Crystal & Space group & Theory & Result \\
\hline
LuYS₃ & Cmcm, No. 63 & DFT-r2SCAN & nearest-neighbour Lu–S distance 2.62 angstrom; nearest-neighbour Y–S distance 2.70 angstrom \\
Nb₁₃W₃ & Amm2, No. 38 & DFT-r2SCAN & NN W–W separation 2.77 angstrom; nearest-neighbour Nb–W distance 2.80 angstrom \\